DFT results

| Crystal | Space group | Case | Method | Longitudinal modulus, as AMSET was given it [GPa] |
|---|---|---|---|---|
| BiSb3Zn2 | P2_1/c | - | strained cells' stresses (r²SCAN) | 70 |
| As2BaSi | I-42d | temperature: 600, bands: hse06, carriers: holes, doping: 19 | strained cells' stresses (r²SCAN+rVV10) | 88 |
| Bi2Li5MgSbSr | R3m | - | strained cells' stresses (r²SCAN+rVV10) | 65 |
| Ba4PtP2 | I-42d | temperature: 600, bands: hse06, carriers: electrons, doping: 19 | strained cells' stresses (r²SCAN+rVV10) | 64 |
| GaS2 | P-1 | - | strained cells' stresses (r²SCAN+rVV10) | 47 |
| kochkarite (Bi4PbTe7) | - | - | strained cells' stresses (r²SCAN+rVV10) | 57 |
| wolframite-type scandium tantalate | - | - | strained cells' stresses (r²SCAN) | 298 |